{"formula": "ordered Ga0.5Al0.5Sb0.25As0.75", "sg": "Fmm2", "xc": "r2SCAN+rVV10", "electron effective mass [m_e]": 0.15}
{"formula": "In2GaP3", "sg": "P-3m1", "xc": "PBEsol", "K0 [GPa]": 89}